First-principles data

crystal & space group & functional & remark & result \\
\hline
hexagonal Cu5 Mn1 O13 Rh6 & P$\bar{6}$m2 & r2SCAN+U & the magnetic order is undecided & largest atomic moment 2.97 μB; magnetisation 0.00 T \\
MoPt2-type CrNi2 & Immm & DFT (PBEsol) & the magnetic order is undecided & largest atomic moment 0.74 μB; magnetisation 0.00 T; size of the spin polarisation at Fermi level 0.00 %; lead of parallel spins over the best other order -3 meV per magnetic atom \\